Simulation summary

formula & symmetry & method & result \\
\hline
MnRh$_2$Ir & #123 & r2SCAN meta-GGA & unit cell volume (Z = 1) 54.96 Å³ \\
CBrN & #59 & PET-OMat-S+D3(BJ) (machine-learned potential) & unit cell volume 133.0 Å³; number of formula units Z 2 \\
SrLi$_2$Pd & #63 & r2SCAN meta-GGA & unit cell volume (Z = 4) 377.3 Å³ \\
Rh$_6$Pt & #12 & GFN1-xTB (tight binding) & unit cell volume 206.9 Å³; number of atoms in the cell 14 \\
SrCdF4 & P4/mmm & r2SCAN meta-GGA & unit cell volume 87.24 Å³; number of formula units Z 1; volume per atom 14.54 Å³ \\
KLaHfTiO$_6$ & #216 & DFT-LDA & unit cell volume 494.4 Å³; number of atoms in the cell 40 \\
GeMoO$_5$ & #46 & r2SCAN meta-GGA & unit cell volume 395.6 Å³; number of atoms in the cell 28 \\
Rb$_3$B$_2$Cl$_9$ & #2 & r2SCAN+rVV10 & unit cell volume 396.2 Å³; number of formula units Z 1 \\
Sb2Ga2STe3Se2 & Cm & r2SCAN+D3(BJ) & unit cell volume 542.9 Å³; number of formula units Z 2 \\
Mg$_2$AlB$_6$ & #166 & r2SCAN meta-GGA & unit cell volume (hexagonal axes) 244.0 Å³; number of formula units Z 3 \\
CaC2-I & I4/mmm & DFT-LDA & unit cell volume 88.89 Å³; number of formula units Z 2 \\
MgCdZnTe$_3$ & #8 & PET-OMat-S (machine-learned potential) & unit cell volume 401.5 Å³; number of atoms in the cell 12 \\
Y2MgBe4S & R-3m & r2SCAN meta-GGA & unit cell volume (hexagonal axes) 384.2 Å³; number of formula units Z 3; volume per atom 16.01 Å³ \\
UB4 & P4/mbm & r2SCAN-L & unit cell volume 196.0 Å³; number of formula units Z 4 \\
Sr3BAsO3 & P63/mmc & DFT (PBE) & unit cell volume 320.4 Å³; number of atoms in the cell 16 \\
PdCrO$_2$ & #12 & SevenNet-l3i5 (machine-learned potential) & unit cell volume (Z = 2) 94.79 Å³ \\
BiSb3S2Te4 & Cm & PBE+D3(BJ) & unit cell volume (20 atoms) 582.5 Å³; volume per atom 29.12 Å³ \\
ZnTe (zinc telluride) & - & PET-OMAD-S+D3(BJ) (machine-learned potential) & unit cell volume (8 atoms) 215.8 Å³; volume per atom 26.97 Å³ \\
GaSb (gallium antimonide) & - & PBE+D3(BJ) & unit cell volume (Z = 4) 229.9 Å³ \\
half-Heusler HfRhSb & #216 & r2SCAN meta-GGA & unit cell volume (Z = 4) 245.9 Å³; volume per atom 20.49 Å³ \\
rock-salt lithium bromide & - & DFT (PBE) & unit cell volume (8 atoms) 169.4 Å³ \\
PtV$_2$P$_2$Br$_2$ & #12 & DFT (PBE) & unit cell volume 266.5 Å³; number of formula units Z 2; volume per atom 19.04 Å³ \\
AlRh & C2/m & DFT (PBE) & unit cell volume (Z = 4) 111.8 Å³; volume per atom 13.97 Å³ \\
La$_3$Hf$_4$N$_3$ & #166 & r2SCAN meta-GGA & unit cell volume (hexagonal axes, Z = 3) 596.4 Å³ \\